Calculated properties

r²SCAN run on Hf2BC (space group Cmcm) finished: heat of formation = -0.9 eV atom⁻¹